compound	symmetry	method	maximum integrated spin magnetization within an atomic sphere [Bohr magnetons]
orthorhombic PuCoC₂	Amm2, No. 38	r2SCAN	4.48